First-principles data

SrSnTeO6 (space group No. 149) | r2SCAN | valence-band separation E_v1 − E_v2 0.01 eV
cubic CaTe(100) on a low-BaSi2O5(100) substrate | r2SCAN+rVV10 with HSE06 band edges | VBM of CaTe relative to BaSi2O5 3.92 eV | CBM of CaTe relative to BaSi2O5 -0.741 eV